Calculated properties

r2SCAN meta-GGA predicts that Na3O(OH) in Pnma has a total magnetic moment per formula unit of 0.00 μB.
r2SCAN meta-GGA gives Zn6Ge3Se5S7 in P1 a total magnetic moment of 0.00 μB per formula unit.
HSE06 hybrid DFT gives SrSO4 in I41/a a magnetic moment per formula unit of 0.00 μB.
r2SCAN+rVV10 predicts that orthorhombic SnSrO3 in Pnma has a net moment of 0.00 μB/formula unit.
WC gives Mn3Al in Fm-3m (remark: not the ground state) a net magnetic moment of 2.40 μB/formula unit.
r2SCAN meta-GGA predicts that Ir3Ag2O9 in I23 (remark: the magnetic order is undecided) has a magnetic moment of 0.00 μB/formula unit.
HSE06 hybrid DFT predicts that TaRuSb in F-43m has a net moment of 0.00 μB/formula unit.
r2SCAN meta-GGA predicts that ZnPd5Fe2 in Pbam has a total magnetization per formula unit of 0.00 μ_B.
HSE06 hybrid DFT predicts that FeYSr2O6 in Fm-3m (remark: another spin order may be lower) has a total spin moment per formula unit of 3.0 μB.
r2SCAN+rVV10 gives HgSbP in C2 a magnetic moment of 0.00 μB/formula unit.
r2SCAN meta-GGA predicts that Hf2ZrC2 in R-3m has a net magnetic moment of 0.00 μB/formula unit.
r2SCAN+rVV10 predicts that NbFr2I2Br4 in I4/mmm has a net moment of 1.00 μB/formula unit.
r2SCAN meta-GGA predicts that Pt2CaBa3O9 in C2/c has a magnetic moment of 2.00 μB per formula unit.
DFT (PBEsol) gives VTiRb4F10 in C2/m (remark: another spin order may be lower) a total spin moment of 3.00 μB/formula unit.
WC predicts that Pt3Fe2Mn in P4/mmm (remark: another spin order may be lower) has a magnetic moment of 10.73 μB/formula unit.
r2SCAN meta-GGA gives NpMnLi2S4 in P2/m a total spin moment of 0.00 μB/formula unit.
r2SCAN+U predicts that NbTi5O12 in C2/m has a magnetic moment per formula unit of 1.00 μB.
r2SCAN meta-GGA gives SrNi2GeP in P4/nmm a net moment per formula unit of 0.00 μB.
r2SCAN meta-GGA predicts that V4CrSi3 in I4/mcm has a total spin moment per formula unit of 0.00 μB.
AM05 gives Co3InN in Pm-3m a total magnetic moment of 2.51 μB per formula unit.
DFT (PBE) predicts that Pt2MgLi in P6_3/mmc has a total magnetic moment of 0.00 μB/formula unit.
r2SCAN+U+rVV10 gives Ti2CsBr7 in P2_1/m a magnetic moment of 0.00 μB/formula unit.
r2SCAN+rVV10 gives BiK2F5 in Pnma a magnetic moment of 0.00 μB per formula unit.
DFT (PBE) predicts that WZnO4 in P6_3mc has a magnetic moment per formula unit of 0.00 μB.